Computed values

| Formula | Space group | Theory | Unit cell volume (Z = 2) [Å³] |
|---|---|---|---|
| MnS2 | P63mc | r2SCAN+rVV10 | 110.1 |